At the r²SCAN level, the magnesium iron copper arsenide MgFeCuAs$_{2}$ [P3m1] shows a net magnetization μ₀M with unconstrained spin directions of 0.00 T and an E$_{FM}$ − E$_{min}$ (minimum over collinear and non-collinear orders) of 265 meV per magnetic atom.

According to r²SCAN, Ir2CrTiB2 [P-62m, hexagonal] has a net magnetization μ₀M with unconstrained spin directions of 0.00 T and an E$_{FM}$ − E$_{min}$ (minimum over collinear and non-collinear orders) of 98 meV per magnetic atom.